DFT results

r2SCAN, quasi-harmonic to first order, at constant pressure, with the electrons' part, if any gives Sc$_4$Ga$_3$Si (Pmm2) a heat capacity at constant pressure at 300 K by r2SCAN of 192.0 J/(mol K).
PBEsol+DMFT gives ReMoP2 (P63/mmc) an electronic heat capacity coefficient γ of 3.888 mJ/(mol K²).
PBEsol+DMFT predicts that CrCoNi$_2$ (P4/mmm) has an electronic heat capacity coefficient γ of 64.84 mJ/(mol K²).
r2SCAN+rVV10 gives Rb$_3$PaU$_2$Se$_6$ (C2/m) an energy above hull of 8 meV/atom, a cohesive energy of 4.72 eV/atom, a states at Fermi level of 0.44 per eV per atom, an unenhanced Sommerfeld coefficient of 12.6 mJ/(mol K²), a density of 6.37 g/cm³ and a formation energy with spin-orbit coupling of -1.575 eV/atom.
DFT-r2SCAN predicts that BaSr$_2$Au$_9$ (R-3m) has an energy above hull of 59 meV/atom, a cohesive energy of 3.62 eV/atom, a states at Fermi level of 0.42 per eV per atom, an unenhanced Sommerfeld coefficient of 11.8 mJ/(mol K²), a density of 12.83 g/cm³ and a formation energy with spin-orbit coupling of -0.590 eV/atom.
DFT-r2SCAN predicts that WNiRhIr (I-4m2) has an energy above hull of 41 meV/atom, a cohesive energy of 6.52 eV/atom, a states at Fermi level of 0.83 per eV per atom, an unenhanced Sommerfeld coefficient of 7.84 mJ/(mol K²), a density of 16.48 g/cm³ and a formation energy with spin-orbit coupling of -0.227 eV/atom.
DFT-r2SCAN gives Ni$_3$PtGa$_2$ (Cmmm) an energy above hull of 60 meV/atom, a cohesive energy of 4.58 eV/atom, a states at Fermi level of 0.44 per eV per atom, an unenhanced Sommerfeld coefficient of 6.30 mJ/(mol K²), a density of 11.46 g/cm³ and a formation energy with spin-orbit coupling of -0.356 eV/atom.
DFT-r2SCAN gives Ba$_2$AgIn$_3$Al$_4$ (P-4m2) an energy above hull of 43 meV/atom, a cohesive energy of 3.19 eV/atom, a states at Fermi level of 0.33 per eV per atom, an unenhanced Sommerfeld coefficient of 7.9 mJ/(mol K²) and a density of 5.37 g/cm³.
DFT-r2SCAN predicts that BaAgAu2Ga2 (P-3m1) has an energy above hull of 29 meV/atom, a cohesive energy of 3.40 eV/atom, a states at Fermi level of 0.39 per eV per atom, an unenhanced Sommerfeld coefficient of 5.46 mJ/(mol K²), a density of 9.54 g/cm³ and a formation energy with spin-orbit coupling of -0.503 eV/atom.
PBEsol+DMFT gives FeS$_2$I (C2/m) (+1.5% biaxial strain in the (001) plane) an electronic heat capacity coefficient γ of 13.848 mJ/(mol K²).
DFT-r2SCAN predicts that calcium scandate (CaSc$_2$O$_4$) (Fd-3m) has a vibrational entropy (50 K) of 3.5 J/(mol K), a vibrational entropy (100 K) of 21.0 J/(mol K), a vibrational entropy (200 K) of 72.8 J/(mol K), a vibrational entropy (298 K) of 121.8 J/(mol K), a vibrational entropy (600 K) of 227.5 J/(mol K) and a vibrational entropy (1000 K) of 312.9 J/(mol K).
DFT-r2SCAN gives Ti5NiIr4 (P4/mmm) an energy above hull of 49 meV/atom, a cohesive energy of 6.47 eV/atom, a states at Fermi level of 0.95 per eV per atom, an unenhanced Sommerfeld coefficient of 22.4 mJ/(mol K²), a density of 12.16 g/cm³ and a formation energy with spin-orbit coupling of -0.809 eV/atom.
r2SCAN+rVV10 predicts that amorphous Ga$_{0.4}$Sn$_{0.36}$Zn$_{0.24}$O$_{1.56}$ (remark: a learned potential made the glass) has a vibrational entropy at 300 K of 2.43 k_B per atom and a zero-point energy of 67.7 meV/atom.
DFT-r2SCAN gives triclinic bismuth niobate (BiNbO4) an isochoric heat capacity (50 K) of 25.2 J/(mol K), an isochoric heat capacity (100 K) of 56.4 J/(mol K), an isochoric heat capacity (200 K) of 97.8 J/(mol K), an isochoric heat capacity (298 K) of 118.8 J/(mol K), an isochoric heat capacity (600 K) of 139.8 J/(mol K) and an isochoric heat capacity (1000 K) of 145.8 J/(mol K). In the lab, BiNbO4 (phase not stated) shows a heat capacity of 121.3 J/(mol K) (298.15 K).
r2SCAN, harmonic predicts that ScNiH$_4$ (Cmc2$_1$) has a ratio of the lowest phonon gap's upper edge to its lower (1 if there is no gap) by r2SCAN of 1.45, a zero-point energy by r2SCAN of 142.3 meV per atom and a vibrational entropy at 298 K by r2SCAN of 71.4 J/(mol K).
DFT-r2SCAN gives Hf$_8$C$_5$N$_3$ (R-3m) an isochoric heat capacity (50 K) of 58 J/(mol K), an isochoric heat capacity (100 K) of 142 J/(mol K), an isochoric heat capacity (200 K) of 245 J/(mol K), an isochoric heat capacity (298 K) of 306 J/(mol K), an isochoric heat capacity (600 K) of 370 J/(mol K) and an isochoric heat capacity (1000 K) of 389 J/(mol K).
r2SCAN+rVV10 gives Th3P4-type La$_3$Se$_4$ a heat capacity at constant pressure at 300 K of 178.5 J/(mol K), a specific heat at 300 K of 0.243 J/(g K) and an electrons part of heat capacity of 3.5 J/(mol K).
DFT-r2SCAN predicts that YIr2B2C (I4/mmm) has an energy above hull of 61 meV/atom, a cohesive energy of 7.03 eV/atom, a states at Fermi level of 0.31 per eV per atom, an unenhanced Sommerfeld coefficient of 4.32 mJ/(mol K²), a density of 11.22 g/cm³ and a formation energy with spin-orbit coupling of -0.631 eV/atom.
PBEsol+DMFT gives ScCoIr$_2$B$_2$ (Cccm) an electronic heat capacity coefficient γ of 6.726 mJ/(mol K²).
DFT-r2SCAN predicts that Zr$_5$Pt (Cm) has an energy above hull of 82 meV/atom, a cohesive energy of 6.03 eV/atom, a states at Fermi level of 1.19 per eV per atom, an unenhanced Sommerfeld coefficient of 16.80 mJ/(mol K²), a density of 8.18 g/cm³ and a formation energy with spin-orbit coupling of -0.335 eV/atom.
PBEsol+DMFT gives Ba$_3$FeC$_4$ (P-1) an electronic heat capacity coefficient γ of 51.592 mJ/(mol K²).
DFT-r2SCAN gives Zr$_2$Ir$_3$Ge (R-3m) an energy above hull of 92 meV/atom, a cohesive energy of 6.93 eV/atom, a states at Fermi level of 0.46 per eV per atom, an unenhanced Sommerfeld coefficient of 6.54 mJ/(mol K²), a density of 13.88 g/cm³ and a formation energy with spin-orbit coupling of -0.821 eV/atom.
DFT-r2SCAN predicts that Sr$_2$Ni$_8$P (Amm2) has an energy above hull of 109 meV/atom, a cohesive energy of 4.20 eV/atom, a states at Fermi level of 0.65 per eV per atom, an unenhanced Sommerfeld coefficient of 16.8 mJ/(mol K²) and a density of 7.00 g/cm³.
DFT-r2SCAN gives WMo$_3$ (Cm) an energy above hull of 4 meV/atom, a cohesive energy of 6.21 eV/atom, a states at Fermi level of 0.47 per eV per atom, an unenhanced Sommerfeld coefficient of 4.44 mJ/(mol K²), a density of 12.47 g/cm³ and a formation energy with spin-orbit coupling of 0.004 eV/atom.